Simulation summary

BEEF-vdW gives RuO4 [C2/c] (at 1.5 GPa) a lowest q = 0 optical phonon frequency ν_opt (minus sign if imaginary) of 46.85 1/cm.
DFT (PBEsol) predicts that LaSc3GaN5 [R3m] has a lowest q = 0 optical phonon frequency ν_opt (minus sign if imaginary) of 44.20 1/cm.
DFT (PBEsol) predicts that In4Sb3As [P3m1] (remark: metallic, and in good metals electrons carry most of the heat; the lattice part leaves out scattering by electrons, so may be too high) has a lowest q = 0 optical phonon frequency ν_opt (minus sign if imaginary) of 27.08 1/cm, a direction-averaged lattice contribution to the thermal conductivity at 300 K of 7.929 W/m·K, a phonon thermal conductivity perpendicular to the c-axis at 300 K of 8.202 W/m·K, a κ_ph ∥ c at 300 K of 7.385 W/m·K and an average κ_L at 300 K (isotopically pure) of 7.954 W/m·K.
PET-OMat-S (machine-learned potential) gives Co2P2O7 [C2/m] a lowest q = 0 optical phonon frequency ν_opt (minus sign if imaginary) of 93.23 1/cm.
optB88-vdW predicts that SnS2 [R-3m] (at the lattice parameters of ZrS2) has a lowest q = 0 optical phonon frequency ν_opt (minus sign if imaginary) of 183.8 1/cm.
DFT (PBEsol) predicts that In3AlP3Bi [Cm] has a lowest q = 0 optical phonon frequency ν_opt (minus sign if imaginary) of 13.28 1/cm.
r2SCAN+rVV10 predicts that ScGe2BiSe5 [P3m1] has a lowest q = 0 optical phonon frequency ν_opt (minus sign if imaginary) of 28.73 1/cm.
DFT (PBEsol) gives Ba4O3 [P-43m] a lowest q = 0 optical phonon frequency ν_opt (minus sign if imaginary) of 74.26 1/cm, a direction-averaged lattice contribution to the thermal conductivity at 300 K of 6.216 W/m·K and an average κ_L at 300 K (isotopically pure) of 6.255 W/m·K.